[rev-vdW-DF2] monoclinic Hg5S4O14 (C2): unit-cell volume (46 atoms) = 731.4 Å³, volume per atom = 15.90 Å³